## 4H-SiC covered by a-Tb0.9B0.1O1.5
dielectric-dependent PBE0 results
remark: a learned potential made the glass; 4f levels left out
calculated E_g (insulator): 5.743 eV

## Bi3SbO7 (No. 2), H_{i}
HSE06 hybrid DFT results
(-/+) defect level above the top of the valence band: 2.87 eV
(-/+) defect level below the bottom of the conduction band: 0.66 eV